Within r2SCAN, Se on the N site (Se_{N}) (next to 1 Al, 3 Sc and 2 Y) in AlSc₄YN₆ in No. 8 (1 in 12) is found to have a substitutional energy of 3.17 eV.
Mo substituting for Zr in Zr2MnIr2NiAl2 in P-4m2 (1 in 8) was studied in r2SCAN, where its substitutional energy equals 1.36 eV.
Pb on the Ti site (Pb_{Ti}) in LN-type zinc metatitanate (1 in 8) was studied in HSE06, where its substitutional energy equals 7.80 eV.
Pb on the Ag site (Pb_{Ag}) in Ag₂RbPS₂Se₂ in No. 5 (1 in 8) was studied in HSE06 (remark: doubtful: it includes the strain energy of another functional's geometry), where its substitutional energy equals 0.93 eV.